DFT results

1. Li2ReCl6 (R-3): r2SCAN+rVV10 calculated Eg 1.9 eV
2. VMoSi2C4 (P3m1), at 4 GPa: PET-OMAD-S (machine-learned potential) wavenumber of the lowest-lying optical phonon at the Brillouin zone centre (negative if imaginary) 97.97 cm^-1
3. chalcopyrite ZnSnSb2(110) with a tetragonal HgCdTe2(100) [zincblende (110)] overlayer, lattice match 2: r2SCAN+rVV10 with HSE06 band edges (remark: not checked against measurements) VBM of HgCdTe2 relative to ZnSnSb2 -0.51 eV, CBM of HgCdTe2 relative to ZnSnSb2 -0.44 eV
4. YAl3(BO3)3(OH)3 (R3): r2SCAN+rVV10 compression modulus 162 GPa
5. hexagonal Sc5Ge3 (P6_3/mcm), single gallium impurity atom: r²SCAN (remark: it replaces Ge; with a chemical potential of -2.45 eV for the replaced atom) heat of solution with respect to the pure elemental solute -1.67 eV
6. monoclinic Sr2BN2I (P2_1/m), T = 600 K: r²SCAN median group velocity of heat-carrying phonons along the direction of highest thermal conductivity 1.3 km/s
7. Sc2GeTe4 (C2/m), As on Te's site: the study of a defect (r2SCAN+rVV10, against HSE06's band edges) formation energy of the defect with the Fermi level at mid-gap, under growth conditions that favour it 0.54 eV, ΔHf of the defect at EF = E_VBM + Eg/2 on its energetically preferred site, in its most favorable growth limit 0.54 eV
8. orthorhombic Y2Se3 (yttrium(III) selenide) (Fddd), T = 600 K: r2SCAN+rVV10 third-order anharmonic force in classically sampled thermal configurations as a percent of the harmonic force 25, % of heat-carrying phonon scattering from 4ph processes 8, percentage of lattice thermal conductivity from wave-like tunnelling 14
9. HfZrO4 (HZO) (I4_1md), T = 300 K: r²SCAN upper cut-off frequency enclosing 50% of the integrated spectral thermal conductivity κ(ω) for 100 nm grains 161 cm^-1, upper cut-off frequency enclosing 90% of the integrated spectral thermal conductivity κ(ω) for 100 nm grains 502 cm^-1
10. monoclinic Sr2LaAuO6 (P2_1/c), element: Au: a learned potential, harmonic, on a structure that the potential relaxed and DFT didn't lowest zone-center optical phonon frequency (MLIP, imaginary shown as negative) 73 cm^-1, ω_max(Γ) (MLIP, no LO-TO splitting) 683 cm^-1, lowest vibrational wavenumber among modes that double the unit cell (machine-learned force field, negative when imaginary) 36 cm^-1, most negative phonon frequency (MLIP, 0 if no imaginary modes) 0 cm^-1, highest phonon frequency from a machine-learned interatomic potential 717 cm^-1, MLIP-predicted mean phonon wavenumber 299 cm^-1
11. γ-dicalcium silicate (Pnma): GW (G0W0@r2SCAN) calculated minimum direct band gap 7.37 eV, renormalisation factor Z at the valence-band maximum 0.80, QP renormalization factor Z_CBM 0.86
12. teepleite (Na2[B(OH)4]Cl): r²SCAN Cl quadrupolar coupling magnitude 2.25 MHz, highest ν_NQR(Cl) 1.12 MHz
13. CdZnO2 (Pmn21), holes: r2SCAN + SOC (remark: The undoped crystal's own electrons and holes change the coefficient by 10 μV/K or more up to 10¹⁹ per cm³ at 600 K and up to 10²⁰ at 900 K, and the second set's often at heavier doping and lower temperature too. Those values, of which some even have their sign reversed, hang on the gap, and on giving electrons and holes the same relaxation time. r2SCAN usually makes a gap too narrow. HSE06 gives these bands a gap of 1.47 eV) Seebeck coefficient S at T = 300 K and doping concentration 1e+18 cm⁻³ 637 uV/K, Seebeck coefficient S at T = 300 K and doping concentration 1e+19 cm⁻³ 442 uV/K, Seebeck coefficient S at T = 300 K and doping concentration 1e+20 cm⁻³ 258 uV/K, Seebeck coefficient S at T = 300 K and doping concentration 1e+21 cm⁻³ 108 uV/K
14. orthorhombic ErTmAg2Te4 (Cmm2): r2SCAN+rVV10 shifted to the HSE06 gap (remark: 4f levels left out) calculated absorption onset relative to the band gap 0.54 eV, direct absorption edge (α = 10 μm⁻¹) 2.58 eV, α_direct at λ = 589 nm 2.6 per μm, photovoltaic efficiency limit of a 0.5 μm film from direct optical transitions 18.8 %
15. tetragonal InNb3O6 (P-42_1m): r²SCAN magnetic moment per atom 0.0 Bohr magnetons per atom
16. Cu3Au-type Pt3In: r²SCAN intraband plasma frequency Ωp 5.0 eV, rms Fermi velocity 0.44 ×10⁶ m/s, D(EF) including both spins 0.81 per eV per atom, total e–ph coupling constant 0.43, transport e-ph coupling strength (λtr) 0.46, λtr-weighted median phonon energy 10 meV
17. monoclinic Sr6Te5 (C2/m): r2SCAN + SOC valence-band spin splitting 0.00 meV, VB spin-splitting coefficient α 0.00 eV Å, SOC-induced conduction-band spin splitting 0.00 meV, conduction-band spin-splitting constant α 0.00 eV Å
18. ZrZnGaAl (Pmmm): r²SCAN elastic modulus c11 224 GPa, elastic modulus c12 63.2 GPa, elastic modulus c13 55.7 GPa, elastic modulus c22 222 GPa, elastic modulus c23 58.0 GPa, elastic modulus c33 219 GPa
19. tetragonal SrCaPd2 (P4/mmm): r²SCAN real permittivity ε′ at 633 nm -10, imaginary dielectric function ε2(633 nm) 11
20. orthorhombic La5Al2Se2 (Cmce): r2SCAN+rVV10 enthalpy of formation -1.1 eV/atom
21. orthorhombic BaNb8O14 (Pbam): r²SCAN calculated Eg 0.3 eV
22. monoclinic Nb4Co3Ni3Cu2 (Pm), +1.6% biaxial strain in (001), no Poisson relaxation: r2SCAN+SOC N(E) within ~0.4 eV of EF 1.230 states/eV per atom
23. Ba2NdSbO6 (Fm-3m): r²SCAN B/G 1.97, speed of sound (longitudinal) 5.88 km/s, S-wave velocity VS 3.24 km/s, average elastic wave velocity vm 3.61 km/s, Debye temperature (ΘD) 427 K, theoretical minimum κL 1.1 W/(m·K)
24. trigonal Ra3TeSe2 (P-3m1): r2SCAN+rVV10 me* 0.42 m_0
25. CdZn3Te4 (P-43m), electrons: HSE06 + SOC Seebeck coefficient S at T = 300 K and doping concentration 1e+18 cm⁻³ -223 uV/K, Seebeck coefficient S at T = 300 K and doping concentration 1e+19 cm⁻³ -76 uV/K, Seebeck coefficient S at T = 300 K and doping concentration 1e+20 cm⁻³ -23 uV/K
26. C9H6N2O5 (P-1): r2SCAN+rVV10 me* 6.00 m_0
27. tetragonal rutile tin dioxide, Al_Sn-Zn_Sn pair: r²SCAN (3-/2-) defect level above the top of the valence band 1.32 eV
28. cubic Sr6BiO8 (Fm-3m): r²SCAN magnetization 0.027 T, electron spin polarisation at εF 49 %
29. tetragonal Rb2KNiF6 (I4/mmm): HSE calculated Eg 3.0 eV
30. monoclinic ScNiGa (C2/m): r²SCAN DOS at the Fermi level 0.61 per eV per atom
31. monoclinic GaTaO4 (gallium tantalate) (C2/m): r²SCAN modulus of elasticity in shear 59.0 GPa, E-modulus 160 GPa, transverse contraction ratio 0.36, density 6.98 g/cm3, bulk modulus under hydrostatic loading 188 GPa, universal anisotropy 0.40
32. D022 NbPd3 (I4/mmm), +2.4% biaxial strain in the (001) plane, other dimensions held: LDA N(E) within ~0.2 eV of EF 0.490 states/eV per atom, average vF 4.417 10⁵ m/s, strain energy per atom 26.06 meV per atom, mean biaxial stress (tension positive) 11.44 GPa